Q: What does DFT (PBEsol) give for GeTi3O8 (P2/m)?
A: The volume is 10 Å^3/atom.